Calculations on Ba3ZrHf2O9 (space group No. 164) with GGA-PBEsol yield a unit-cell volume (15 atoms) of 217.0 Å³. Calculations on VTaGe4 (space group Pmc21) with r²SCAN yield a conventional cell volume of 192.3 Å³ and a number of atoms in the cell of 12. With HSE06+D3, we obtain for ZrS2 (space group No. 166) a unit cell volume (hexagonal axes) of 213.8 Å³, a number of atoms in the cell of 9 and a volume per atom of 23.76 Å³. With r²SCAN, we obtain for Ba3SrMg3 (space group No. 65) a unit cell volume (28 atoms) of 1286 Å³. With r²SCAN+U, we obtain for Mn2F7 (space group No. 65) a conventional cell volume of 454.0 Å³ and a number of formula units Z of 4. With r²SCAN+D3(BJ), we obtain for TiNbCAs (space group No. 123) a unit cell volume of 56.14 Å³ and a number of formula units Z of 1. With r²SCAN, we obtain for Co6GeB2 (space group No. 71) a volume of the unit cell (36 atoms) of 346.3 Å³ and a volume per atom of 9.620 Å³. With r²SCANh, we obtain for MgW2O7 (space group No. 11) a conventional cell volume (20 atoms) of 275.2 Å³ and a volume per atom of 13.76 Å³. With r²SCAN+D4, we obtain for 3R-WS2 (space group R3m) a volume of the unit cell (hexagonal axes, 9 atoms) of 164.1 Å³. With PET-OMat-S (machine-learned potential), we obtain for Ti2TaMoAl12 (space group No. 123) a volume of the conventional unit cell of 250.4 Å³ and a number of formula units Z of 1. With SOGGA11, we obtain for Sr2Ag2MgO2Se2 (space group I4/mmm) a cell volume V (Z = 2) of 344.1 Å³. With vdW-DF-cx, we obtain for Sc3AlN4 (space group No. 139) a unit cell volume of 170.3 Å³, a number of formula units Z of 2 and a volume per atom of 10.64 Å³. Calculations on MoIrO4 (space group P21/c) with PET-OMat-S (machine-learned potential) yield a volume of the unit cell of 137.1 Å³ and a number of atoms in the cell of 12. With r²SCAN, we obtain for Li3Sb (space group No. 123) a conventional cell volume of 74.09 Å³ and a number of formula units Z of 1. Calculations on GaAlP2 (space group No. 26) with GGA-PBEsol yield a cell volume V (8 atoms) of 162.4 Å³. With r²SCAN+rVV10, we obtain for C10H6N4O4 (space group No. 14) a cell volume (Z = 2) of 486.2 Å³. Calculations on LiYMn2F8 (space group No. 97) with PBE+U yield a unit-cell volume (24 atoms) of 295.4 Å³. With PBE+D3(BJ), we obtain for K4PbCTe (space group R3m) a volume of the unit cell (hexagonal axes) of 843.9 Å³, a number of atoms in the cell of 21 and a volume per atom of 40.18 Å³. Calculations on GaBF4 (space group No. 60) with r²SCAN+rVV10 yield a conventional cell volume (Z = 4) of 329.8 Å³. With rVV10, we obtain for C16H20Te2 (space group No. 2) a conventional cell volume of 385.8 Å³, a number of atoms in the cell of 38 and a volume per atom of 10.15 Å³. Calculations on Zn4As3 (space group No. 166) with PET-OMat-S (machine-learned potential) (remark: doubtful: it relaxed to a cell whose proportions differ from the given one's by over 8%) yield a cell volume (hexagonal axes) of 391.2 Å³ and a number of formula units Z of 3. With PET-OMat-S (machine-learned potential), we obtain for KMo3Te3 (space group No. 176) a unit cell volume of 391.8 Å³ and a number of formula units Z of 2. Calculations on CdMgTe2 (space group P3m1) with RPBE yield a volume of the conventional unit cell (4 atoms) of 147.1 Å³. With r²SCAN, we obtain for AlCr2Te4 (space group No. 227) a cell volume V (Z = 8) of 1533 Å³ and a volume per atom of 27.37 Å³. With r²SCAN+rVV10, we obtain for Pb3HgTe4 (space group No. 6) a unit cell volume of 314.9 Å³ and a number of formula units Z of 1. Calculations on NbRuRhAl (space group No. 119) with LDA yield a unit cell volume (Z = 2) of 113.9 Å³. With r²SCAN+rVV10, we obtain for Na2HgCl4 (space group No. 65) a cell volume of 341.5 Å³, a number of formula units Z of 2 and a volume per atom of 24.39 Å³. With r²SCAN+U, we obtain for CeScO3 (space group No. 62) a unit-cell volume (20 atoms) of 263.0 Å³. With GGA-PBE, we obtain for AlInN2 (space group P3m1) a unit cell volume (4 atoms) of 52.91 Å³. Calculations on RhPS4 (space group No. 12) with GGA-PBE yield a volume of the conventional unit cell of 570.0 Å³ and a number of formula units Z of 4. With r²SCAN+rVV10, we obtain for La2Ni2I (space group No. 187) a unit cell volume of 128.1 Å³, a number of formula units Z of 1 and a volume per atom of 25.61 Å³. Calculations on Mg4Au3Cu (space group No. 166) with GGA-PBEsol yield a cell volume (hexagonal axes, 24 atoms) of 402.5 Å³ and a volume per atom of 16.77 Å³.